{"compound": "PtSi(110)/Si0.5Ge0.5(111) interface with Bi substituted for Ge or Si", "system": "1.25×10¹⁴ cm⁻²", "method": "HSE06", "remark": "the Fermi level reaches a band edge; a lone dopant may differ; an idealized interface; the same calculation in r2SCAN failed its lab check", "ΔΦBn (doped − undoped) [eV]": -0.20}
{"compound": "B_Si substitutional impurity at the interface between TiN(111) and 4H-SiC(0001)", "system": "0.76×10¹⁴ cm⁻²", "method": "r²SCAN", "remark": "the Fermi level reaches a band edge; an idealized interface; this method failed its lab check on Si and Ge", "ΔΦBn (doped − undoped) [eV]": 0.27}
{"compound": "CoSi2(001)//Si0.5Ge0.5(001) interface, As on Ge/Si site", "system": "0.81×10¹⁴ cm⁻²", "method": "r²SCAN", "remark": "a nearly equal site gives another shift; an idealized interface; this method failed its lab check", "ΔΦBn (doped − undoped) [eV]": -0.12}
{"compound": "Te in place of Ge or Si at the interface of PtSi(110) on Si0.5Ge0.5(111)", "system": "1.25×10¹⁴ per cm²", "method": "HSE06", "remark": "a nearly equal site gives another shift; the Fermi level reaches a band edge; a lone dopant may differ; an idealized interface; the same calculation in r2SCAN failed its lab check", "ΔΦBn (doped − undoped) [eV]": -0.69}
{"compound": "Sb in place of Si at the interface of Ti5Si3(10-11) on Si(001)", "system": "0.56×10¹⁴ per cm²", "method": "r²SCAN", "remark": "an idealized interface; this method failed its lab check", "ΔΦBn (doped − undoped) [eV]": 0.00}
{"compound": "Al_Si at the TiN(001)/Si(001) interface", "system": "1.35×10¹⁴ cm⁻²", "method": "HSE06", "remark": "a coarse k-mesh; an idealized interface; the same calculation in r2SCAN failed its lab check", "ΔΦBn (doped − undoped) [eV]": 0.19}
{"compound": "Cl as an interstitial at the interface of PtSi(110) on Si0.5Ge0.5(111)", "system": "0.63×10¹⁴ per cm²", "method": "r²SCAN", "remark": "the Fermi level reaches a band edge; an idealized interface; this method failed its lab check", "ΔΦBn (doped − undoped) [eV]": 0.00}
{"compound": "Si(001)/TiSi(111) heterointerface with Sb atoms occupying Si sites", "system": "1.12×10¹⁴ cm⁻²", "method": "HSE06", "remark": "an idealized interface; the same calculation in r2SCAN failed its lab check", "ΔΦBn (doped − undoped) [eV]": -0.14}